Simulation summary

Formula, Symmetry, System, Method, Remark, Result
Ti₈WSb₂ (titanium tungsten antimonide), Immm, -, DFT-r2SCAN, -, energy of formation -0.24 eV/atom
Cu(111) coating on rutile-structured ZnF₂(100), -, -, r2SCAN+rVV10, -, spacing 2.01 Å
AgBrCl₆Mn, C2, -, r2SCAN+U+rVV10, -, energy above hull 61 meV/atom; density 2.92 g/cm³
ordered BaMg₀.₅Zn₂.₅, P1, -, DFT-r2SCAN, -, width of hyperbolic range 0.00 eV; mean interband ε2 from 800 to 2500 nm 42
CaSn₅Se₆ (calcium tin selenide), C2/m, free holes, r2SCAN + spin-orbit coupling, "The undoped crystal's own electrons and holes change the coefficient by 10 μV/K or more up to 10¹⁹ per cm³ at 600 K and up to 10¹⁹ at 900 K, and the second set's often at heavier doping and lower temperature too. Those values hang on the gap, and on giving electrons and holes the same relaxation time. r2SCAN usually makes a gap too narrow. HSE06 gives these bands a gap of 0.35 eV", Seebeck coefficient at 600 K (doping 1e+18 per cm³) 158 μV/K; Seebeck coefficient at 600 K (doping 1e+19 per cm³) 292 μV/K; Seebeck coefficient at 600 K (doping 1e+20 per cm³) 162 μV/K; Seebeck coefficient at 600 K (doping 1e+21 per cm³) 63 μV/K
Sc₃FeGa₃Ge₂ (scandium iron gallium germanide), P-62m, -, r2SCAN + spin-orbit coupling, -, magnetic anisotropy constant 0.17 MJ/m³; magnetic anisotropy energy 0.16 meV per magnetic atom
K3TmSb2O6, P-3m1, -, DFT-r2SCAN, -, hole mass (in the ab plane) 1.2 m_e; hole mass (along c) 1.5 m_e
W₂MoSe₆ (tungsten molybdenum selenide), P3m1, "(0001) slab, top layer Se, then W, Se and Se, from the bulk band edges", r2SCAN+rVV10, -, surface electron affinity 4.02 eV
Ta2NbSe2S4, Cm, -, r2SCAN+rVV10, -, elastic constant (C11) 186 GPa; elastic constant (C12) 55.2 GPa; elastic constant (C13) 7.5 GPa; elastic constant (C22) 187 GPa; elastic constant (C23) 7.7 GPa; elastic constant (C33) 45.7 GPa
CrGeN₂, P6₃/mmc, -, DFT-PBEsol, -, calculated band gap 0.00 eV
PtInGe, P4/nmm, -, DFT-r2SCAN, -, "electrons per atom (filled shells, Pt 5d) 9.0; band centre from the Fermi level (filled shells, Pt 5d) -3.93 eV; electrons per atom (filled shells, In 5s) 1.1; band centre from the Fermi level (filled shells, In 5s) -6.06 eV; electrons per atom (filled shells, In 5p) 2.0; band centre from the Fermi level (filled shells, In 5p) -3.89 eV"
BaSi on an AlN(10-10) substrate, -, -, DFT-r2SCAN, -, interface energy 1.72 J/m²
AsBa₈I₄P₃, R-3m, -, r2SCAN+rVV10, -, calculated band gap 1.42 eV
Fe2Co4AlGa, P4/mmm, 1 + 1 superlattice, AM05, -, net moment 1.25 μB/atom
AuInSe2, I-42m, -, r2SCAN+rVV10, -, gap slope with pressure -9.9 meV/GPa; calculated gap slope with log volume 0.25 eV; calculated least direct gap slope with log volume -2.35 eV; hydrostatic bulk modulus 25.6 GPa
Ni8Rh6Pt, P-1, -, DFT-r2SCAN, -, "electrons per atom (filled shells, Ni 3d) 8.7; band centre from the Fermi level (filled shells, Ni 3d) -2.24 eV; electrons per atom (filled shells, Rh 4d) 8.3; band centre from the Fermi level (filled shells, Rh 4d) -2.99 eV; electrons per atom (filled shells, Pt 5d) 8.9; band centre from the Fermi level (filled shells, Pt 5d) -3.95 eV"